trigonal Al2Mg2Te2S3 (space group P-3m1, no. 164) by r²SCAN+rVV10 → u_rms of Mg along c at 298 K 0.119 angstrom, rms displacement of Mg perpendicular to c at 298 K 0.119 angstrom, u_rms of Al along c at 298 K 0.105 angstrom, rms displacement of Al perpendicular to c at 298 K 0.103 angstrom, u_rms of Te along c at 298 K 0.110 angstrom, rms displacement of Te perpendicular to c at 298 K 0.096 angstrom
trigonal Pb2BaCs3Br9 (space group P-3m1, no. 164) by HSE06 → calculated bandgap energy 3.66 eV
monoclinic C10H4Ba2O9 (space group C2/c, no. 15) by r²SCAN+rVV10 → energy above the convex hull 121 meV/atom, cohesive energy Ec 5.88 eV/atom, density 3.26 g/cc
rock-salt ScN, N vacancy defect by r²SCAN with HSE06 band edges (remark: further charges may be stable; Its formation energy is below zero at every Fermi level, so either the crystal takes up this defect in bulk, or a competing phase that would limit it isn't listed) → number of singly occupied orbitals in the +2 charge state 1
orthorhombic Ni12YB6 (space group Cmc2_1, no. 36) by r2SCAN → principal EFG component Vzz at the Y site 2.57 ×10²¹ V/m², Y quadrupolar asymmetry parameter ηQ 0.98
triclinic GaPTeS3 (space group P1, no. 1) by r²SCAN+rVV10 → P–S nearest-neighbor distance 2.05 angstrom, Ga–S nearest-neighbor distance 2.30 angstrom, P–Te nearest-neighbor distance 2.45 angstrom
triclinic Zr3PtSr4O12 (space group P-1, no. 2) by r2SCAN → Fröhlich polaron constant α of conduction electrons 2.10, polaron binding energy for electrons 141 meV, hole Fröhlich coupling constant 4.68, stabilisation energy of the hole polaron 327 meV, average ħω_LO 65 meV
orthorhombic InGd3S6 (space group Pnnm, no. 58) by r²SCAN shifted to the HSE06 gap → calculated onset energy in excess of the band gap Eg 0.56 eV, direct absorption onset at α = 10 μm⁻¹ 3.11 eV, absorption coefficient at 589 nm from direct transitions 0.73 per μm, ideal solar conversion efficiency of a 0.5 micron thick PV cell without phonon-assisted absorption 15.4 %
AgCu2AlSe4 (space group I-42m) by r2SCAN → mean atomic volume 22.3 Å³ per atom
rhombohedral Hf4C2S (space group R-3m, no. 166) by r2SCAN → saturation magnetization 0.035 T, P(EF) 51 %
orthorhombic RhAsSe (space group Pca2_1, no. 29) by r2SCAN → electron effective mass along c 0.36 m_e, electron effective mass along [100] 0.47 m_e, electron mass parallel to the b-axis 0.66 m_e
tetragonal NiMnScSi2 (space group I-4m2, no. 119) by r2SCAN → 3d orbital population per Sc atom (occupied states) 1.9, occupied Sc 3d band centre relative to EF -2.36 eV, 3d orbital population per Mn atom (occupied states) 5.8, occupied Mn 3d band centre relative to EF -2.90 eV, 3d orbital population per Ni atom (occupied states) 8.9, occupied Ni 3d band centre relative to EF -2.48 eV